Computed values

* TaO4Cl (P21/m): r²SCAN+rVV10 lowest optical phonon frequency -82 cm⁻¹, maximum zone-center phonon frequency with LO-TO splitting 942 cm⁻¹
* LiGdCoH6 (F-43m): r2SCAN meta-GGA lowest optical phonon frequency 176 cm⁻¹, ω_max(Γ) without LO-TO splitting 1623 cm⁻¹, frequency of H vibrating in phase with its periodic images 1127 cm⁻¹